First-principles data

- TaNbAsN (space group Pmm2): PET-OMAD-S (machine-learned potential) unit cell volume 111.5 Å³, number of atoms in the cell 8
- Ti7Bi (space group #139): r2SCAN meta-GGA unit cell volume 290.4 Å³, number of formula units Z 2, volume per atom 18.15 Å³
- Sc2RhCu (space group #225): HISS unit cell volume (Z = 4) 270.0 Å³
- Rb3NbTe2Se2 (space group #42): r2SCAN+rVV10 unit cell volume 1244 Å³, number of formula units Z 4
- β-LiAl (space group #227): r2SCAN+D3(BJ)-ATM unit cell volume (Z = 8) 250.3 Å³
- cubic LaCoO3: DFT (PBEsol) unit cell volume 54.03 Å³, number of atoms in the cell 5, volume per atom 10.81 Å³
- Cu6AlGa (space group Pmm2): DFT (PBEsol) unit cell volume 96.11 Å³, number of atoms in the cell 8
- TiNb3V7Mo (space group Cm): r2SCAN meta-GGA unit cell volume (Z = 2) 365.3 Å³
- BaCaMg4As4 (space group #67): r2SCAN meta-GGA unit cell volume 984.8 Å³, number of formula units Z 4
- PbGe9 (space group #160): MACE-MPA-0 (machine-learned potential) unit cell volume (hexagonal axes, 30 atoms) 749.6 Å³
- HfZrMoCo (space group P4mm): DFT (PBEsol) unit cell volume 66.31 Å³, number of atoms in the cell 4
- HfTlAlAs2 (space group #115): PET-OMat-S (machine-learned potential) unit cell volume (5 atoms) 138.6 Å³, volume per atom 27.72 Å³